Simulation summary

## Ba2MgBi2 (Cmc21), electrons
r2SCAN + spin-orbit coupling results
remark: The undoped crystal's own electrons and holes change the coefficient by 10 μV/K or more up to 10¹⁸ per cm³ at 600 K and up to 10¹⁹ at 900 K, and the second set's often at heavier doping and lower temperature too. Those values hang on the gap, and on giving electrons and holes the same relaxation time. r2SCAN usually makes a gap too narrow. HSE06 gives these bands a gap of 0.47 eV
Seebeck coefficient α for a doping density of 1e+18/cm³ at 300 K: -390 μV K⁻¹
Seebeck coefficient α for a doping density of 1e+19/cm³ at 300 K: -206 μV K⁻¹
Seebeck coefficient α for a doping density of 1e+20/cm³ at 300 K: -70 μV K⁻¹
Seebeck coefficient α for a doping density of 1e+21/cm³ at 300 K: -28 μV K⁻¹

## Ho2CoIn8 (P4/mmm), (101) surface, ending in half a plane of In over In and Ho
r²SCAN results
remark: 4f moments left out
local moment on the cobalt atoms nearest the surface: 1.30 Bohr magnetons